Simulation summary

| Crystal | Space group | Theory | Remark | Result |
|---|---|---|---|---|
| Ba5Bi2O10 | Cc | r2SCAN meta-GGA | signs depend on the cell's orientation | d11 coefficient for second-harmonic generation 7.40 pm/V; d32 coefficient for second-harmonic generation -6.94 pm/V; d31 coefficient for second-harmonic generation 5.95 pm/V; d13 coefficient for second-harmonic generation -3.37 pm/V; d12 coefficient for second-harmonic generation 1.43 pm/V; d33 coefficient for second-harmonic generation -0.13 pm/V |
| BiTaO4 (bismuth tantalum oxide) | Pnc2 | r2SCAN meta-GGA | signs depend on the cell's orientation | d31 coefficient for second-harmonic generation -4.39 pm/V; d33 coefficient for second-harmonic generation -1.73 pm/V; d32 coefficient for second-harmonic generation -1.19 pm/V |
| MoTe2 | P-6m2 | r2SCAN meta-GGA | signs depend on the cell's orientation | d22 coefficient for second-harmonic generation -8.44 pm/V |
| YBi3V4O16 | C222 | r2SCAN meta-GGA | signs depend on the cell's orientation | d14 coefficient for second-harmonic generation -1.64 pm/V |
| argyrodite Li6O(PO4)Br | - | r2SCAN meta-GGA | signs depend on the cell's orientation | d14 coefficient for second-harmonic generation -0.14 pm/V |
| ZnGa2Se2S2 | P1 | r2SCAN meta-GGA | signs depend on the cell's orientation | d13 coefficient for second-harmonic generation -1.21 pm/V; d31 coefficient for second-harmonic generation -1.12 pm/V; d16 coefficient for second-harmonic generation 1.01 pm/V; d12 coefficient for second-harmonic generation 0.96 pm/V |
| Ge2O3(SO4) | Pmn2_1 | r2SCAN meta-GGA | signs depend on the cell's orientation | d32 coefficient for second-harmonic generation 1.08 pm/V; d33 coefficient for second-harmonic generation -0.71 pm/V; d31 coefficient for second-harmonic generation -0.60 pm/V |
| BPS4 | I222 | r2SCAN meta-GGA | signs depend on the cell's orientation | d14 coefficient for second-harmonic generation -4.55 pm/V |
| KMgBO3 | P213 | r2SCAN meta-GGA | signs depend on the cell's orientation | d14 coefficient for second-harmonic generation 0.12 pm/V |
| B3AsO6 | C2 | r2SCAN meta-GGA | signs depend on the cell's orientation | d14 coefficient for second-harmonic generation -1.08 pm/V; d22 coefficient for second-harmonic generation -1.00 pm/V; d23 coefficient for second-harmonic generation 0.91 pm/V; d16 coefficient for second-harmonic generation -0.41 pm/V |
| C2H2O4Pb | P212121 | r2SCAN meta-GGA | signs depend on the cell's orientation | d14 coefficient for second-harmonic generation 0.14 pm/V |
| BaIn(BF4)F2 | P1 | r2SCAN meta-GGA | signs depend on the cell's orientation | d31 coefficient for second-harmonic generation 0.14 pm/V; d22 coefficient for second-harmonic generation 0.13 pm/V; d12 coefficient for second-harmonic generation 0.13 pm/V; d14 coefficient for second-harmonic generation -0.01 pm/V |